With r2SCAN meta-GGA, we obtain for YAg2Sb2 (Cmcm) a resistivity times mean free path along worst axis of 43.0 ×10⁻¹⁶ Ω m².
With r2SCAN meta-GGA, we obtain for CuSiAsSe (R3m) (at the lattice parameters of CuSiAsS) a lowest optical phonon at the zone centre (negative if imaginary) of 53.80 cm⁻¹.
Calculations on Ba2Rh12Si7 (P-6) with r2SCAN meta-GGA yield a calculated band gap of 0.0 eV.
With r2SCAN+rVV10, we obtain for Cs2TlI5 (I4mm) a formation energy of -1.1 eV per atom.
With r2SCAN meta-GGA, we obtain for MgGaF5 (Immm) an elastic constant (C11) of 244 GPa, an elastic constant (C12) of 51.0 GPa, an elastic constant (C13) of 26.9 GPa, an elastic constant (C22) of 167 GPa, an elastic constant (C23) of 23.3 GPa and an elastic constant (C33) of 333 GPa.
With r2SCAN meta-GGA, we obtain for Tl2Cu2MnS4 (C2/m) a magnetic moment of 0.4 μB per atom.
With r2SCAN meta-GGA, we obtain for Y4Co3Ga (Pmm2) a magnetisation of 0.036 T and a spin polarisation at Fermi level of -47 %.
With r2SCAN meta-GGA, we obtain for Sc2Zn5In (Amm2) a nearest neighbours (Zn–Zn) of 2.64 Å, a nearest neighbours (Zn–In) of 2.76 Å and a nearest neighbours (Sc–Zn) of 2.81 Å.
Calculations on Zr6BSb2 (P-62m) with r2SCAN meta-GGA yield an electrons per atom (filled shells, Sb 5p) of 3.6 and a band centre from the Fermi level (filled shells, Sb 5p) of -3.73 eV.
Calculations on Sc3RuAg2 (P4/mmm) with r2SCAN meta-GGA (remark: metallic, and in good metals electrons carry most of the heat) yield an electronic thermal conductivity by Wiedemann Franz at 300 K of 49 W/(m K), a bulk over shear modulus of 2.49, a longitudinal sound speed of 4.87 km/s, a transverse sound speed of 2.49 km/s, a mean sound speed of 2.79 km/s, a Debye temperature of 313 K and a minimum lattice thermal conductivity of 0.78 W/(m K).
Calculations on n-type conduction in NdPt3B (P4mm) with HSE06 hybrid DFT yield a Seebeck coefficient at 600 K (doping 1e+18 per cm³) of 1 μV/K, a Seebeck coefficient at 600 K (doping 1e+19 per cm³) of 1 μV/K, a Seebeck coefficient at 600 K (doping 1e+20 per cm³) of 0 μV/K and a Seebeck coefficient at 600 K (doping 1e+21 per cm³) of -3 μV/K.
Calculations on hole-type charge carriers in RuPS (P2_1/c) with HSE06+SOC yield a highest power factor over relaxation time (300 K) of 15 ×10¹⁰ W/(m K² s), a highest power factor over relaxation time (600 K) of 40 ×10¹⁰ W/(m K² s) and a highest power factor over relaxation time (900 K) of 62 ×10¹⁰ W/(m K² s).
Calculations on SrTeO3 (R-3) with HSE06 hybrid DFT yield a calculated band gap of 4.7 eV.
Calculations on chalcopyrite MgGeP2 with r2SCAN+SOC yield a undoped conductivity over relaxation time (900 K) of 0.00019 ×10¹⁸ per Ω m s.
With r2SCAN meta-GGA, we obtain for YPd3Sn2 (P6_3/mmc) a reflectance (450 nm) of 43 %, a reflectance (550 nm) of 50 %, a reflectance (633 nm) of 54 % and a reflectance (650 nm) of 55 %.
With r2SCAN meta-GGA, we obtain for Mn2Zn5 (C2/c) an elastic constant (C44) of 50.8 GPa, an elastic constant (C55) of 51.3 GPa, an elastic constant (C66) of 35.2 GPa, an elastic constant (C15) of 8.2 GPa, an elastic constant (C25) of -6.7 GPa and an elastic constant (C35) of 3.1 GPa.
With r2SCAN+SOC, we obtain for CuAlHfS4 (Imma) (remark: The undoped crystal's own electrons and holes change the coefficient by 10 μV/K or more up to 10¹⁹ per cm³ at 600 K and up to 10²⁰ at 900 K, and the second set's often at heavier doping and lower temperature too. Those values, of which some even have their sign reversed, hang on the gap, and on giving electrons and holes the same relaxation time. r2SCAN usually makes a gap too narrow. HSE06 gives these bands a gap of 1.08 eV) a undoped Seebeck coefficient (c, 300 K) of -113 μV/K, a undoped Seebeck coefficient (c, 600 K) of -7 μV/K and a undoped Seebeck coefficient (c, 900 K) of 35 μV/K.
Calculations on Ag3RbS2 (P-4m2) (at a pressure of 0.5 GPa) with r2SCAN meta-GGA yield a calculated band gap of 0.0 eV.
Calculations on Sr3GeO5 (I4/mcm) with r2SCAN shifted to the HSE06 gap yield a refractive index at long wavelengths of 1.81, an electronic permittivity of 3.29, a refractive index at 589 nm of 1.84, a birefringence at long wavelengths of 0.009, a birefringence at 589 nm of 0.010 and a Abbe number of 46.
Calculations on Er2AlSi2 (Immm) with r2SCAN meta-GGA yield an electrons per atom (filled shells, Er 5d) of 2.3, a band centre from the Fermi level (filled shells, Er 5d) of -2.15 eV, an electrons per atom (filled shells, Al 3p) of 2.2, a band centre from the Fermi level (filled shells, Al 3p) of -3.48 eV, an electrons per atom (filled shells, Si 3p) of 3.0 and a band centre from the Fermi level (filled shells, Si 3p) of -3.08 eV.
With PET-OMat-S (machine-learned potential), we obtain for Al2Cu3Ge (R-3m) a volume of 14 Å³ per atom.
With DFT-LDA, we obtain for the (111) facet of Mg6Si2N (Fm-3m) (14.6-Å-thick slab) a density of states within about 0.2 eV of the Fermi level of 0.242 states/eV per atom.
Calculations on Ba2NiTe4O10Cl2 (P-1) (at 600 K) with r2SCAN+U yield a frequency below which heat is carried in 100 nm grains (50%) of 40 cm-1 and a frequency below which heat is carried in 100 nm grains (90%) of 331 cm-1.
With r2SCAN+rVV10 with HSE06 band edges, we obtain for Fe substituting for Cu in CuGaTeSe (Cc) a zero phonon line (electron capture at charge +1) of 0.74 eV, a relaxation energy (electron capture at charge +1) of 0.13 eV, a mean phonon energy (electron capture at charge +1) of 19 meV, a lower bound on the Huang Rhys factor (electron capture at charge +1) of 6.6, a classical barrier to nonradiative capture (electron capture at charge +1) of 0.75 eV and an emission peak if radiative (electron capture at charge +1) of 0.62 eV.